Computed values

Ni₃AgN (#221), -3% (001) biaxial strain by DFT-PBEsol → density of states within about 0.2 eV of the Fermi level 1.003 states/eV per atom, largest spin moment on one atom 0.000 μB, energy relative to the unstrained cell 25.10 meV/atom, mean in-plane stress, positive in tension -13.41 GPa